Computed values

* Imm2 SrSi6N8(010) on P21/c TaON(100): r2SCAN+rVV10 with HSE06 band edges valence-band offset (SrSi₆N₈ minus TaON) 1.06 eV, conduction-band offset (SrSi₆N₈ minus TaON) 2.43 eV
* monoclinic As₂Se₃(010)/cubic Rb₂TeCl₆(110) junction: r2SCAN+rVV10 with HSE06 band edges valence-band offset (As₂Se₃ minus Rb₂TeCl₆) 1.45 eV, conduction-band offset (As₂Se₃ minus Rb₂TeCl₆) 0.34 eV
* cubic Ge(110)/tetragonal Ga₂AsP(100) [zincblende (110)] junction: r2SCAN+rVV10 (remark: not checked against measurements) valence-band offset (Ge minus Ga₂AsP) 0.72 eV, conduction-band offset (Ge minus Ga₂AsP) -0.31 eV
* cubic SiGe(110)/rhombohedral SbI₃(011̄2) junction: r2SCAN+rVV10 with HSE06 band edges valence-band offset (SiGe minus SbI₃) 0.891 eV, conduction-band offset (SiGe minus SbI₃) -0.290 eV
* cubic Dy₂O₃(110)/antifluorite Mg₂Si(110) junction: r2SCAN+rVV10 with HSE06 band edges (remark: 4f levels left out) valence-band offset (Dy₂O₃ minus Mg₂Si) -3.89 eV, conduction-band offset (Dy₂O₃ minus Mg₂Si) 1.06 eV
* tetragonal BaSrTi₂O₆(110) [perovskite (100)]/rhombohedral BiI₃(011̄2) junction: r2SCAN+rVV10 with HSE06 band edges valence-band offset (BaSrTi₂O₆ minus BiI₃) -1.73 eV
* monoclinic Bi₂Se₃O₁₀(100)/orthorhombic GdAlO₃(001) junction: r2SCAN+rVV10 with HSE06 band edges (remark: 4f levels left out) valence-band offset (Bi₂Se₃O₁₀ minus GdAlO₃) -0.57 eV
* P-3m1 CaZn2P2(0001) on I41/amd ZrSiO4(100): r2SCAN+rVV10 with HSE06 band edges valence-band offset (CaZn₂P₂ minus ZrSiO₄) 4.41 eV, conduction-band offset (CaZn₂P₂ minus ZrSiO₄) -0.58 eV